Simulation summary

Nb6 Sb1 Ta1 in Pm-3, cubic was studied in DFT (r2SCAN), where its unscreened plasma energy of free electrons equals 2.13 eV, its lowest plasmon equals 20.59 eV, its plasmonic quality −ε1/ε2 at 633 nm equals 0.15, its sunlight absorbed by an opaque piece equals 34 %, its daylight through a 10 nm film equals 17 % and its mean interband ε2 from 800 to 2500 nm equals 79.